DFT results

Within r2SCAN+SOC, rhombohedral SnZnNa₂Cl₆ (R3, no. 146) is found to have a ΔEf of -1.5 eV atom⁻¹.

hexagonal Al₃PdNi₂Hf₃ (P6̄2m, no. 189) was studied in r²SCAN, where its ΔEf equals -0.7 eV atom⁻¹.

Within PBE0, monoclinic TlAsSe₂ (P2₁/c, no. 14) (remark: it relaxed far from the starting structure) is found to have a ΔEf of -0.3 eV atom⁻¹.

tetragonal Pt₄Co₃Mo (I4/mmm, no. 139) was studied in PBEsol, where its ΔEf equals -0.1 eV atom⁻¹.

tetragonal Cu₂MnSrBaAs₂O₂ (I4mm, no. 107) was studied in r²SCAN, where its ΔEf equals -1.5 eV atom⁻¹.

monoclinic Ag₂CuPd₂ (C2/c, no. 15) was studied in r²SCAN, where its ΔEf equals 0.0 eV atom⁻¹.

Within r²SCAN, tetragonal AuRu₂Zr₃ (P4/mmm, no. 123) is found to have a ΔEf of -0.6 eV atom⁻¹.

Within PBEsol, orthorhombic SrCO₃ (Imm2, no. 44) is found to have a ΔEf of -2.3 eV atom⁻¹. As measured, SrCO3 (strontianite, Pnma) has a formation enthalpy of -1218.7 kJ/mol (298.15 K).

Within r2SCAN+rVV10, RbPuVS4 (P21/m) is found to have a ΔEf of -1.6 eV atom⁻¹.

tetragonal ScSr₂O₃ (I4mm, no. 107) was studied in r²SCAN, where its ΔEf equals -3.0 eV atom⁻¹.

Within r²SCAN, Y2Ga3 (I4/mmm) is found to have a ΔEf of -0.5 eV atom⁻¹.

orthorhombic PdLu₂O₄ (Cmce, no. 64) was studied in r²SCAN, where its ΔEf equals -2.9 eV atom⁻¹.